Computed values

r²SCAN+rVV10 predicts that the ZnSe(100)/GaAs(100) heterojunction, lattice match 2 (remark: this method missed its lab check) has a CBO (ZnSe − GaAs) of 0.41 eV. In the lab, the interface of ZnSe with GaAs shows a conduction band offset of 0.75 eV (in size, (001) face, ZnSe on GaAs(001), Se-rich interface, photoemission).

r²SCAN+rVV10 with HSE06 band edges gives the Li2Se(111)/PdSe(110) heterojunction a CBO (Li2Se − PdSe) of 3.18 eV.